PET-OMat-S (machine-learned potential) gives KHgBr3 (R-3c) a unit cell volume (hexagonal axes, Z = 6) of 1023 Å³. PBEsol gives wurtzite SnC a volume of the conventional unit cell of 63.63 Å³ and a number of formula units Z of 2. PBEsol gives Ag<sub>2</sub>Cs<sub>2</sub>SeTe (P4mm) a cell volume V (6 atoms) of 189.1 Å³. PBE+D3(BJ) predicts that Al<sub>4</sub>Te<sub>2</sub>SeS (P3m1) has a volume of the unit cell of 212.5 Å³ and a number of formula units Z of 1. PBEsol predicts that Sr-åkermanite (MgSr<sub>2</sub>Si<sub>2</sub>O<sub>7</sub>) has a unit cell volume (Z = 2) of 329.5 Å³ and a volume per atom of 13.73 Å³. r2SCAN gives layered perovskite Sr2RuO4 (I4/mmm) a unit-cell volume of 192.1 Å³ and a number of formula units Z of 2. PBEsol predicts that SnAgPdBaGe (Imm2) has a cell volume of 231.6 Å³ and a number of formula units Z of 2. r2SCAN gives Hf<sub>2</sub>Pd<sub>2</sub>Sn intermetallic (P4/mbm) a unit cell volume of 189.4 Å³ and a number of atoms in the cell of 10. SevenNet-l3i5 (machine-learned potential) gives Nb<sub>3</sub>S (niobium sulfide) (Pm-3n) a cell volume of 131.9 Å³ and a number of formula units Z of 2. MACE-MPA-0+D3(BJ) (machine-learned potential) gives LaSnTe3 (P-31m) a cell volume of 358.0 Å³, a number of atoms in the cell of 10 and a volume per atom of 35.80 Å³. r²SCAN+rVV10 predicts that CrB-type NiB has a cell volume V of 62.80 Å³ and a number of atoms in the cell of 8. MEAM (force field) predicts that CrFe<sub>3</sub>Co<sub>8</sub> intermetallic (Cm) has a conventional cell volume (24 atoms) of 271.5 Å³.